Simulation summary

triclinic ordered Si0.5Ge0.5O2 [No. 1] was studied in MACE-MPA-0 (machine-learned potential), where its energy of mixing from GeO2 and SiO2 in the C2 structure equals 11.86 meV/atom.